Calculations on monoclinic Ta2WN (No. 12) with r2SCAN yield a net magnetic moment per formula unit of 0.00 μB.

With PBE, we obtain for orthorhombic sodium lanthanum titanate (No. 51) a net magnetic moment per formula unit of 0.00 μB.

Calculations on tetragonal TiW2O6 (No. 136) with r²SCAN+U+rVV10 yield a net magnetic moment per formula unit of 0.00 μB.

With r2SCAN, we obtain for Ca3Ni8Cu (R-3m) a net magnetic moment per formula unit of 2.77 μB.

Calculations on tetragonal Hf2CoIr (No. 123) with r2SCAN yield a net magnetic moment per formula unit of 1.6 μB.

Calculations on tetragonal NaLiLa2O4 (No. 119) with r2SCAN yield a net magnetic moment per formula unit of 0.00 μB.

Calculations on TiIrCoSi (F-43m) with HSE12s (remark: not the ground state) yield a net magnetic moment per formula unit of 2.00 μB.

Calculations on cubic Sm2MgS4 (No. 227) with PBE (remark: 4f moments left out) yield a net magnetic moment per formula unit of 0.00 μB.

With r2SCAN, we obtain for monoclinic Co3SnTe5 (No. 10) a net magnetic moment per formula unit of 1.24 μB.

With PBE, we obtain for NaVCl3 (Pnnm) a net magnetic moment per formula unit of 0.00 μB.

With PBEsol, we obtain for monoclinic CuAg17Zn12Al6 (No. 6) a net magnetic moment per formula unit of 0.00 μB.

With r²SCAN+rVV10, we obtain for triclinic Y2MoO3(SeO3)3 (No. 2) a net magnetic moment per formula unit of 0.00 μB.